[HSE06 with spin–orbit coupling] n = 2 Ruddlesden–Popper Sr3Ti2O7, p-type carriers: absolute Seebeck coefficient S(T = 600 K) at doping level N = 1e+18 cm⁻³ = 777 μV/K, absolute Seebeck coefficient S(T = 600 K) at doping level N = 1e+19 cm⁻³ = 579 μV/K, absolute Seebeck coefficient S(T = 600 K) at doping level N = 1e+20 cm⁻³ = 384 μV/K, absolute Seebeck coefficient S(T = 600 K) at doping level N = 1e+21 cm⁻³ = 212 μV/K
[r²SCAN with spin–orbit coupling] strontium chromate (#88), electron carriers: absolute Seebeck coefficient S(T = 600 K) at doping level N = 1e+18 cm⁻³ = -755 μV/K, absolute Seebeck coefficient S(T = 600 K) at doping level N = 1e+19 cm⁻³ = -556 μV/K, absolute Seebeck coefficient S(T = 600 K) at doping level N = 1e+20 cm⁻³ = -361 μV/K, absolute Seebeck coefficient S(T = 600 K) at doping level N = 1e+21 cm⁻³ = -184 μV/K
[HSE06 with spin–orbit coupling] Ba4Zr3S10 (I4/mmm), holes: absolute Seebeck coefficient S(T = 600 K) at doping level N = 1e+18 cm⁻³ = 729 μV/K, absolute Seebeck coefficient S(T = 600 K) at doping level N = 1e+19 cm⁻³ = 531 μV/K, absolute Seebeck coefficient S(T = 600 K) at doping level N = 1e+20 cm⁻³ = 334 μV/K, absolute Seebeck coefficient S(T = 600 K) at doping level N = 1e+21 cm⁻³ = 141 μV/K
[r²SCAN with spin–orbit coupling] MgHgSi2As4 (#82), p-type carriers (remark: The undoped crystal's own electrons and holes change the coefficient by 10 μV/K or more up to 10¹⁸ per cm³ at 900 K, and the second set's often at heavier doping and lower temperature too. Those values hang on the gap, and on giving electrons and holes the same relaxation time. r2SCAN usually makes a gap too narrow. HSE06 gives these bands a gap of 1.46 eV): absolute Seebeck coefficient S(T = 600 K) at doping level N = 1e+18 cm⁻³ = 645 μV/K, absolute Seebeck coefficient S(T = 600 K) at doping level N = 1e+19 cm⁻³ = 450 μV/K, absolute Seebeck coefficient S(T = 600 K) at doping level N = 1e+20 cm⁻³ = 272 μV/K, absolute Seebeck coefficient S(T = 600 K) at doping level N = 1e+21 cm⁻³ = 127 μV/K
[r²SCAN with spin–orbit coupling] AgVF6 (#12), p-type carriers (remark: The undoped crystal's own electrons and holes change the coefficient by 10 μV/K or more up to 10¹⁹ per cm³ at 900 K, and the second set's often at heavier doping and lower temperature too. Those values hang on the gap, and on giving electrons and holes the same relaxation time. r2SCAN usually makes a gap too narrow. HSE06 gives these bands a gap of 2.10 eV): absolute Seebeck coefficient S(T = 600 K) at doping level N = 1e+18 cm⁻³ = 798 μV/K, absolute Seebeck coefficient S(T = 600 K) at doping level N = 1e+19 cm⁻³ = 602 μV/K, absolute Seebeck coefficient S(T = 600 K) at doping level N = 1e+20 cm⁻³ = 405 μV/K, absolute Seebeck coefficient S(T = 600 K) at doping level N = 1e+21 cm⁻³ = 215 μV/K
[r²SCAN with spin–orbit coupling] CaSbAsO6 (#163), electron carriers: absolute Seebeck coefficient S(T = 600 K) at doping level N = 1e+18 cm⁻³ = -480 μV/K, absolute Seebeck coefficient S(T = 600 K) at doping level N = 1e+19 cm⁻³ = -286 μV/K, absolute Seebeck coefficient S(T = 600 K) at doping level N = 1e+20 cm⁻³ = -117 μV/K
[r²SCAN with spin–orbit coupling] potassium hexanitroruthenate(II) (#148), p-type carriers (remark: The holes are so heavy that they may hop rather than move in bands, which the calculation assumes): absolute Seebeck coefficient S(T = 600 K) at doping level N = 1e+18 cm⁻³ = 790 μV/K, absolute Seebeck coefficient S(T = 600 K) at doping level N = 1e+19 cm⁻³ = 592 μV/K, absolute Seebeck coefficient S(T = 600 K) at doping level N = 1e+20 cm⁻³ = 394 μV/K, absolute Seebeck coefficient S(T = 600 K) at doping level N = 1e+21 cm⁻³ = 198 μV/K
[r²SCAN with spin–orbit coupling] zinc germanium arsenide (#115), p-type carriers (remark: The undoped crystal's own electrons and holes change the coefficient by 10 μV/K or more up to 10²⁰ per cm³ at 300 K, up to 10²⁰ at 600 K and up to 10²⁰ at 900 K, and the second set's often at heavier doping and lower temperature too. Those values, of which some even have their sign reversed, hang on the overlap, and on giving electrons and holes the same relaxation time. r2SCAN can close a real gap): absolute Seebeck coefficient S(T = 600 K) at doping level N = 1e+18 cm⁻³ = -7 μV/K, absolute Seebeck coefficient S(T = 600 K) at doping level N = 1e+19 cm⁻³ = 0 μV/K, absolute Seebeck coefficient S(T = 600 K) at doping level N = 1e+20 cm⁻³ = 55 μV/K, absolute Seebeck coefficient S(T = 600 K) at doping level N = 1e+21 cm⁻³ = 70 μV/K
[HSE06 with spin–orbit coupling] mercury(I) sulfate (#13), p-type carriers: absolute Seebeck coefficient S(T = 600 K) at doping level N = 1e+18 cm⁻³ = 516 μV/K, absolute Seebeck coefficient S(T = 600 K) at doping level N = 1e+19 cm⁻³ = 320 μV/K, absolute Seebeck coefficient S(T = 600 K) at doping level N = 1e+20 cm⁻³ = 143 μV/K, absolute Seebeck coefficient S(T = 600 K) at doping level N = 1e+21 cm⁻³ = 48 μV/K
[HSE06 with spin–orbit coupling] naldrettite (Pd2Sb), p-type carriers: absolute Seebeck coefficient S(T = 600 K) at doping level N = 1e+18 cm⁻³ = -2 μV/K, absolute Seebeck coefficient S(T = 600 K) at doping level N = 1e+19 cm⁻³ = -2 μV/K, absolute Seebeck coefficient S(T = 600 K) at doping level N = 1e+20 cm⁻³ = -2 μV/K, absolute Seebeck coefficient S(T = 600 K) at doping level N = 1e+21 cm⁻³ = 5 μV/K
[r²SCAN with spin–orbit coupling] PdSb2F12 (P-1), electrons (remark: The undoped crystal's own electrons and holes change the coefficient by 10 μV/K or more up to 10¹⁸ per cm³ at 600 K and up to 10¹⁹ at 900 K, and the second set's often at heavier doping and lower temperature too. Those values hang on the gap, and on giving electrons and holes the same relaxation time. r2SCAN usually makes a gap too narrow. HSE06 gives these bands a gap of 2.87 eV; The electrons are so heavy that they may hop rather than move in bands, which the calculation assumes): absolute Seebeck coefficient S(T = 600 K) at doping level N = 1e+18 cm⁻³ = -676 μV/K, absolute Seebeck coefficient S(T = 600 K) at doping level N = 1e+19 cm⁻³ = -586 μV/K, absolute Seebeck coefficient S(T = 600 K) at doping level N = 1e+20 cm⁻³ = -389 μV/K, absolute Seebeck coefficient S(T = 600 K) at doping level N = 1e+21 cm⁻³ = -184 μV/K
[HSE06 with spin–orbit coupling] Sr2PdZrO6 (P21/c), electrons: absolute Seebeck coefficient S(T = 600 K) at doping level N = 1e+18 cm⁻³ = -696 μV/K, absolute Seebeck coefficient S(T = 600 K) at doping level N = 1e+19 cm⁻³ = -498 μV/K, absolute Seebeck coefficient S(T = 600 K) at doping level N = 1e+20 cm⁻³ = -299 μV/K, absolute Seebeck coefficient S(T = 600 K) at doping level N = 1e+21 cm⁻³ = -106 μV/K